Calculated properties

When tetragonal Ta4Nb4Ru (I4/mmm) is calculated with r2SCAN, the partial DOS of Ta 5d states at E_F per eV and Ta atom is 0.77, the partial DOS of Nb 4d states at E_F per eV and Nb atom is 1.08 and the partial DOS of Ru 4d states at E_F per eV and Ru atom is 0.38.
When tetragonal Sc3CrRu4 (P4/mmm) is calculated with r2SCAN, the partial DOS of Sc 3d states at E_F per eV and Sc atom is 0.29, the partial DOS of Cr 3d states at E_F per eV and Cr atom is 1.06 and the partial DOS of Ru 4d states at E_F per eV and Ru atom is 0.56.
We ran r2SCAN on Ta3W2Mo3 (Pmmm) and found that its partial DOS of Ta 5d states at E_F per eV and Ta atom is 0.30, its partial DOS of W 5d states at E_F per eV and W atom is 0.40 and its partial DOS of Mo 4d states at E_F per eV and Mo atom is 0.41.
When tetragonal La2AgAu4Zn3 (P-4m2) is calculated with r2SCAN, the partial DOS of La 5d states at E_F per eV and La atom is 1.17, the partial DOS of La 4f states at E_F per eV and La atom is 0.15, the partial DOS of Ag 4d states at E_F per eV and Ag atom is 0.039, the partial DOS of Au 5d states at E_F per eV and Au atom is 0.074 and the partial DOS of Zn 3d states at E_F per eV and Zn atom is 0.008.
We ran r2SCAN on trigonal LiAgRhCl6 (P-31c) and found that its partial DOS of Ag 4d states at E_F per eV and Ag atom is 0.55, its partial DOS of Rh 4d states at E_F per eV and Rh atom is 1.37 and its partial DOS of Cl 3p states at E_F per eV and Cl atom is 0.35.
When orthorhombic LiYbBi (Pnma) is calculated with r2SCAN+rVV10, the partial DOS of Yb 5d states at E_F per eV and Yb atom is 0.11, the partial DOS of Yb 4f states at E_F per eV and Yb atom is 0.50, the partial DOS of Bi 6s states at E_F per eV and Bi atom is 0.002 and the partial DOS of Bi 6p states at E_F per eV and Bi atom is 0.035.
When tetragonal Mg5AgSn4 (P4/mmm) is calculated with r2SCAN, the partial DOS of Ag 4d states at E_F per eV and Ag atom is 0.035, the partial DOS of Sn 5s states at E_F per eV and Sn atom is 0.065 and the partial DOS of Sn 5p states at E_F per eV and Sn atom is 0.42.
When monoclinic Y3Pd4Sn (Pm) is calculated with r2SCAN, the partial DOS of Y 4d states at E_F per eV and Y atom is 0.73, the partial DOS of Pd 4d states at E_F per eV and Pd atom is 0.14, the partial DOS of Sn 5s states at E_F per eV and Sn atom is 0.050 and the partial DOS of Sn 5p states at E_F per eV and Sn atom is 0.51.
We ran r2SCAN on Sc3Mn2Ga9 (Immm) and found that its partial DOS of Sc 3d states at E_F per eV and Sc atom is 0.55, its partial DOS of Mn 3d states at E_F per eV and Mn atom is 0.61, its partial DOS of Ga 4s states at E_F per eV and Ga atom is 0.019 and its partial DOS of Ga 4p states at E_F per eV and Ga atom is 0.14.
We ran r2SCAN on tetragonal Ca3ScGa4 (P4/mmm) and found that its partial DOS of Ca 3d states at E_F per eV and Ca atom is 0.31, its partial DOS of Sc 3d states at E_F per eV and Sc atom is 0.85, its partial DOS of Ga 4s states at E_F per eV and Ga atom is 0.038 and its partial DOS of Ga 4p states at E_F per eV and Ga atom is 0.42.
We ran r2SCAN on Th2Zn2In (Cmmm) and found that its partial DOS of Th 6d states at E_F per eV and Th atom is 0.93, its partial DOS of Th 5f states at E_F per eV and Th atom is 0.23, its partial DOS of Zn 3d states at E_F per eV and Zn atom is 0.017, its partial DOS of In 5s states at E_F per eV and In atom is 0.016 and its partial DOS of In 5p states at E_F per eV and In atom is 0.46.
We ran r2SCAN on tetragonal Ti5MoRh4 (P4/mmm) and found that its partial DOS of Ti 3d states at E_F per eV and Ti atom is 0.85, its partial DOS of Mo 4d states at E_F per eV and Mo atom is 0.79 and its partial DOS of Rh 4d states at E_F per eV and Rh atom is 0.57.
When tetragonal Ba2Zn3Al4Ge (P-4m2) is calculated with r2SCAN, the partial DOS of Ba 5d states at E_F per eV and Ba atom is 0.42, the partial DOS of Zn 3d states at E_F per eV and Zn atom is 0.010, the partial DOS of Al 3p states at E_F per eV and Al atom is 0.37, the partial DOS of Ge 4s states at E_F per eV and Ge atom is 0.037 and the partial DOS of Ge 4p states at E_F per eV and Ge atom is 0.16.
When orthorhombic Ni13Pt3 (Amm2) is calculated with r2SCAN, the partial DOS of Ni 3d states at E_F per eV and Ni atom is 1.31 and the partial DOS of Pt 5d states at E_F per eV and Pt atom is 0.53.
When rhombohedral GaSnBiTe (R3m) is calculated with r2SCAN+rVV10, the partial DOS of Ga 4s states at E_F per eV and Ga atom is 0.022, the partial DOS of Ga 4p states at E_F per eV and Ga atom is 0.006, the partial DOS of Sn 5s states at E_F per eV and Sn atom is 0.011, the partial DOS of Sn 5p states at E_F per eV and Sn atom is 0.026, the partial DOS of Bi 6s states at E_F per eV and Bi atom is 0.002 and the partial DOS of Bi 6p states at E_F per eV and Bi atom is 0.051.
We ran r2SCAN on orthorhombic La6IrZn5 (Cmmm) and found that its partial DOS of La 5d states at E_F per eV and La atom is 1.00, its partial DOS of La 4f states at E_F per eV and La atom is 0.13, its partial DOS of Ir 5d states at E_F per eV and Ir atom is 0.28 and its partial DOS of Zn 3d states at E_F per eV and Zn atom is 0.014.